{"formula": "Rb3Cd2CrCl9", "sg": "C2/m", "xc": "r²SCAN+U+rVV10", "average electron effective mass [m_0]": 0.85}
{"formula": "LiNbO3-type MgTiO₃", "xc": "DFT-r2SCAN", "remark": "signs depend on the cell's orientation", "ionic Pockels coefficient r33 [pm/V]": 15.6, "ionic Pockels coefficient r51 [pm/V]": 7.62, "ionic Pockels coefficient r13 [pm/V]": 4.82, "ionic Pockels coefficient r22 [pm/V]": 0.05}
{"formula": "Co2 Cu2 Ni1 Pt1", "sg": "#123", "case": "biaxially strained by -0.5% in the (001) plane", "xc": "EAM (force field)", "strain energy [meV atom⁻¹]": 0.252, "avg. in-plane stress (+ = tension) [GPa]": -0.672}
{"formula": "F8 Hg2 K1 Y1", "sg": "#47", "xc": "DFT-r2SCAN", "theoretical bandgap [eV]": 2.79}
{"formula": "Al6 Co1 La1", "sg": "#123", "xc": "DFT-HSE06", "density of states N(E) averaged over approximately EF ± 0.2 eV [states/eV per atom]": 0.284}
{"formula": "Ba2P2S6", "sg": "P21/c", "case": "holes", "xc": "HSE06 + spin-orbit coupling", "maximum PF/τ at 300 K [×10¹⁰ W/(m K² s)]": 16, "maximum PF/τ at 600 K [×10¹⁰ W/(m K² s)]": 22, "maximum PF/τ at 900 K [×10¹⁰ W/(m K² s)]": 24}
{"formula": "Ti4Pt2Zn5", "sg": "P2/m", "xc": "DFT-r2SCAN", "worst-axis ρ0λ [×10⁻¹⁶ Ω m²]": 32.1, "charge-current spin polarization Pj [%]": 0.0}
{"formula": "Bi1 Li2 Sb1 Se4", "sg": "#11", "xc": "r²SCAN+rVV10", "volume [Å3/atom]": 25.8}